| crystal | space group | theory | result |
|---|---|---|---|
| Sc2ZrIn | I-4m2 | r²SCAN | energy above hull 54 meV/atom; cohesive energy 4.34 eV/atom; states at Fermi level 0.34 per eV per atom; unenhanced Sommerfeld coefficient 3.20 mJ/(mol K²); density 5.36 g/cm³ |
| ZrNi2Ga5 | I4/mmm | r²SCAN | energy above hull 40 meV/atom; cohesive energy 4.12 eV/atom; states at Fermi level 0.31 per eV per atom; unenhanced Sommerfeld coefficient 5.84 mJ/(mol K²); density 7.98 g/cm³ |
| SrZn2GaSi | Imm2 | r²SCAN | energy above hull 31 meV/atom; cohesive energy 2.82 eV/atom; states at Fermi level 0.20 per eV per atom; unenhanced Sommerfeld coefficient 2.35 mJ/(mol K²); density 5.39 g/cm³ |
| Hf2TiFe | Imm2 | r²SCAN | energy above hull 78 meV/atom; cohesive energy 5.55 eV/atom; states at Fermi level 0.71 per eV per atom; unenhanced Sommerfeld coefficient 6.72 mJ/(mol K²); density 10.8 g/cm³; formation energy with spin-orbit coupling -0.044 eV/atom |
| RuAuSb6 | C2/m | r2SCAN+rVV10 | energy above hull 19 meV/atom; cohesive energy 3.52 eV/atom; states at Fermi level 0.44 per eV per atom; unenhanced Sommerfeld coefficient 8.32 mJ/(mol K²); density 8.08 g/cm³; formation energy with spin-orbit coupling -0.116 eV/atom |
| ScMnB4 | P6/mmm | r²SCAN | energy above hull 72 meV/atom; cohesive energy 5.97 eV/atom; states at Fermi level 0.27 per eV per atom; unenhanced Sommerfeld coefficient 3.84 mJ/(mol K²); density 4.50 g/cm³ |
| ZrMn4As2 | P42/mnm | r²SCAN | energy above hull 88 meV/atom; cohesive energy 3.93 eV/atom; states at Fermi level 0.72 per eV per atom; unenhanced Sommerfeld coefficient 11.83 mJ/(mol K²); density 7.28 g/cm³ |
| La8CoRh5 | I-4 | r²SCAN | energy above hull 48 meV/atom; cohesive energy 5.11 eV/atom; states at Fermi level 0.73 per eV per atom; unenhanced Sommerfeld coefficient 23.9 mJ/(mol K²); density 7.80 g/cm³ |
| HfAu4 | Pnma | r²SCAN | energy above hull 0.0 meV/atom; cohesive energy 4.44 eV/atom; states at Fermi level 0.31 per eV per atom; unenhanced Sommerfeld coefficient 3.70 mJ/(mol K²); density 17.99 g/cm³; formation energy with spin-orbit coupling -0.455 eV/atom |
| Li2YMnSe4 | P2/m | r²SCAN | energy above hull 49 meV/atom; cohesive energy 4.02 eV/atom; states at Fermi level 0.23 per eV per atom; unenhanced Sommerfeld coefficient 4.32 mJ/(mol K²); density 4.65 g/cm³ |
| Sc9Hf2Zr | P4/mmm | r²SCAN | energy above hull 113 meV/atom; cohesive energy 4.45 eV/atom; states at Fermi level 0.99 per eV per atom; unenhanced Sommerfeld coefficient 28.1 mJ/(mol K²); density 4.90 g/cm³; formation energy with spin-orbit coupling 0.107 eV/atom |
| FeCu4ZnAl2 | P4/mmm | r²SCAN | energy above hull 75 meV/atom; cohesive energy 3.75 eV/atom; states at Fermi level 0.22 per eV per atom; unenhanced Sommerfeld coefficient 4.16 mJ/(mol K²); density 7.13 g/cm³ |
| Ta2RuB2 | P4/mnc | r²SCAN | energy above hull 31 meV/atom; cohesive energy 7.65 eV/atom; states at Fermi level 0.44 per eV per atom; unenhanced Sommerfeld coefficient 5.20 mJ/(mol K²); density 13.69 g/cm³; formation energy with spin-orbit coupling -0.736 eV/atom |
| Pd6Ag5Bi | Cmmm | r²SCAN | energy above hull 13 meV/atom; cohesive energy 3.56 eV/atom; states at Fermi level 0.30 per eV per atom; unenhanced Sommerfeld coefficient 8.6 mJ/(mol K²); density 11.54 g/cm³; formation energy with spin-orbit coupling -0.107 eV/atom |
| MnAu3 | P4/mmm | r²SCAN | energy above hull 25 meV/atom; cohesive energy 3.59 eV/atom; states at Fermi level 0.33 per eV per atom; unenhanced Sommerfeld coefficient 3.12 mJ/(mol K²); density 15.67 g/cm³; formation energy with spin-orbit coupling -0.218 eV/atom |
| Ca2Pt3ZnGa4 | P-4m2 | r²SCAN | energy above hull 25 meV/atom; cohesive energy 4.22 eV/atom; states at Fermi level 0.45 per eV per atom; unenhanced Sommerfeld coefficient 10.6 mJ/(mol K²); density 8.95 g/cm³; formation energy with spin-orbit coupling -0.802 eV/atom |